Simulation summary

monoclinic CdSiAsP [Cc], point defect As$_\text{Si}$, in the growth limit that most favours this defect by r²SCAN with HSE06 band edges -> formation energy with Fermi level in mid gap 1.14 eV
wurtzite aluminum nitride [P6$_{3}$mc], point defect O$_\text{i}$, in the growth limit that most favours this defect by r²SCAN with HSE06 band edges -> formation energy with Fermi level in mid gap 5.35 eV
cubic Zn$_{3}$BeTe$_{4}$ (zinc beryllium telluride) [P$\bar{4}$3m], point defect Li$_\text{Zn}$, in the growth limit that most favours this defect by r²SCAN+rVV10 with HSE06 band edges -> formation energy with Fermi level in mid gap -0.36 eV
triclinic CuZn$_{3}$InS$_{5}$ (copper zinc indium sulfide) [P1], point defect Zn$_\text{Cu}$, under growth conditions most conducive to the defect, on the 1a site at (0.5, 0.87, 0.4) by r²SCAN with HSE06 band edges (remark: further charges may be stable) -> formation energy with Fermi level in mid gap 0.07 eV
Y2ZnSe4 [Fd-3m], Li on Zn's site, in the growth that favours it most by r²SCAN+rVV10 with HSE06 band edges -> formation energy with Fermi level in mid gap 0.38 eV
monoclinic GeTa$_{2}$O$_{6}$ [Cc], point defect Ti$_\text{Ta}$, under growth conditions most conducive to the defect, on the 4a site at (0.16, 0.25, 0.37) by r²SCAN with HSE06 band edges -> formation energy with Fermi level in mid gap 0.43 eV
kieserite (MgSO$_{4}$·H$_{2}$O), point defect N$_\text{O}$, 8f site at (0.2, 0.48, 0.85), most favorable growth conditions for the defect by r²SCAN with HSE06 band edges (remark: further charges may be stable) -> formation energy with Fermi level in mid gap 2.45 eV
tetragonal ordered CdTe$_{0.5}$Se$_{0.5}$ [P$\bar{4}$m2], point defect Se$_\text{Te}$, in the growth limit that most favours this defect by r²SCAN+rVV10 with HSE06 band edges -> formation energy with Fermi level in mid gap -0.04 eV
monoclinic ScVTe$_{2}$O$_{8}$ [P2$_{1}$/c], point defect Sb$_\text{Te}$, 4e (0.21, 0.66, 0.07), under optimal growth conditions for forming this defect by r²SCAN+rVV10 with HSE06 band edges -> formation energy with Fermi level in mid gap 0.89 eV
SnPO3F [P21/c], F on O's site, site 4e at 0.24 0.58 0.98, in the growth that favours it most by r²SCAN+rVV10 with HSE06 band edges -> formation energy with Fermi level in mid gap 0.75 eV
rhombohedral ordered ZnSe$_{0.5}$S$_{0.5}$ [R3m], point defect S$_\text{i}$, in the growth limit that most favours this defect by r²SCAN with HSE06 band edges -> formation energy with Fermi level in mid gap 2.35 eV
wittichenite BiCu$_{3}$S$_{3}$, point defect N$_\text{S}$, under growth conditions most conducive to the defect, on the 4a site at (0.1, 0.83, 0.06) by r²SCAN with HSE06 band edges -> formation energy with Fermi level in mid gap 2.65 eV
tetragonal SrGaAlS$_{4}$ (strontium gallium aluminum sulfide) [P4/nbm], point defect Al$_\text{Ga}$, in the growth limit that most favours this defect by r²SCAN with HSE06 band edges -> formation energy with Fermi level in mid gap -0.06 eV
wurtzite zinc(II) oxide, point defect Cu$_\text{Zn}$, in the growth limit that most favours this defect by r²SCAN with HSE06 band edges -> formation energy with Fermi level in mid gap 0.87 eV
rhombohedral Na$_{4}$HgP$_{2}$ (sodium mercury phosphide) [R$\bar{3}$m], point defect O$_\text{P}$, in the growth limit that most favours this defect by r²SCAN+rVV10 with HSE06 band edges (remark: further charges may be stable) -> formation energy with Fermi level in mid gap 2.64 eV
monoclinic Rb$_{2}$GeS$_{3}$ [C2/m], point defect P$_\text{S}$, Wyckoff site 4g, x = 0, y = 0.26, z = 0, growth conditions minimizing the defect's E$_{form}$ by r²SCAN+rVV10 with HSE06 band edges -> formation energy with Fermi level in mid gap 1.23 eV
Pb4O(BO3)(PO4) [P21/c], S on O's site, site 4e at 0.21 0.72 0.16, in the growth that favours it most by r²SCAN with HSE06 band edges (remark: further charges may be stable) -> formation energy with Fermi level in mid gap 1.07 eV
triclinic Bi$_{7}$Nb$_{3}$O$_{18}$ (bismuth niobium oxide) [P1], point defect Cl$_\text{O}$, under growth conditions most conducive to the defect, on the 1a site at (0.12, 0.5, 0.43) by r²SCAN with HSE06 band edges (remark: further charges may be stable) -> formation energy with Fermi level in mid gap 1.60 eV
monoclinic InSbS [C2/m], point defect Va$_\text{S}$, in the growth limit that most favours this defect by r²SCAN+rVV10 with HSE06 band edges -> formation energy with Fermi level in mid gap 1.55 eV
wolframite-type gallium tantalate, point defect Cl$_\text{O}$, Wyckoff site 4g, x = 0.23, y = 0.11, z = 0.92, growth conditions minimizing the defect's E$_{form}$ by r²SCAN with HSE06 band edges -> formation energy with Fermi level in mid gap 1.57 eV
monoclinic YIn$_{3}$S$_{6}$ (yttrium indium sulfide) [P2$_{1}$/m], point defect In$_\text{Y}$, in the growth limit that most favours this defect by r²SCAN with HSE06 band edges -> formation energy with Fermi level in mid gap 1.08 eV
tetragonal MgHgSi$_{2}$P$_{4}$ [I$\bar{4}$], point defect H$_\text{i}$, in the growth limit that most favours this defect by r²SCAN with HSE06 band edges -> formation energy with Fermi level in mid gap 1.33 eV
fergusonite holmium tantalate [C2/c], point defect Co$_\text{Ta}$, in the growth limit that most favours this defect by r²SCAN with HSE06 band edges -> formation energy with Fermi level in mid gap 0.65 eV
orthorhombic AgTaS$_{3}$ (silver tantalum sulfide) [Cmcm], point defect P$_\text{S}$, 8f site at (0, 0.33, 0.57), most favorable growth conditions for the defect by r²SCAN with HSE06 band edges (remark: further charges may be stable) -> formation energy with Fermi level in mid gap 1.96 eV
monoclinic Ga$_{2}$Si$_{2}$O$_{7}$ [P2$_{1}$/c], point defect Sn$_\text{Ga}$, in the growth limit that most favours this defect by r²SCAN with HSE06 band edges -> formation energy with Fermi level in mid gap 0.23 eV
monoclinic Sr$_{4}$BiI$_{5}$ (strontium bismuth iodide) [C2/m], point defect La$_\text{Sr}$, Wyckoff position 4i (0.5, 0, 0.76), at the chemical potential limit that most favours the defect by r²SCAN+rVV10 with HSE06 band edges (remark: further charges may be stable) -> formation energy with Fermi level in mid gap 0.33 eV
half-Heusler DyNiBi, point defect H$_\text{i}$, in the growth limit that most favours this defect by r²SCAN with HSE06 band edges (remark: further charges may be stable) -> formation energy with Fermi level in mid gap 1.37 eV
orthorhombic CuBSe$_{2}$ [Pna2$_{1}$], point defect Be$_\text{B}$, in the growth limit that most favours this defect by r²SCAN with HSE06 band edges -> formation energy with Fermi level in mid gap -0.80 eV
K8At5Br3 [R-3m], Br vacancy, in the growth that favours it most by r²SCAN+rVV10 with HSE06 band edges (remark: further charges may be stable) -> formation energy with Fermi level in mid gap -0.67 eV
TiFeIrAl [F-43m], Fe vacancy, in the growth that favours it most by r²SCAN with HSE06 band edges (remark: further charges may be stable) -> formation energy with Fermi level in mid gap -0.07 eV
orthorhombic Ca$_{2}$Al$_{2}$Sn$_{2}$O$_{9}$ (calcium aluminum tin oxide) [Pbcn], point defect Ga$_\text{Sn}$, in the growth limit that most favours this defect by r²SCAN with HSE06 band edges -> formation energy with Fermi level in mid gap 0.84 eV
β-zinc diphosphate [C2/m], point defect Mg$_\text{Zn}$, in the growth limit that most favours this defect by r²SCAN with HSE06 band edges -> formation energy with Fermi level in mid gap 0.01 eV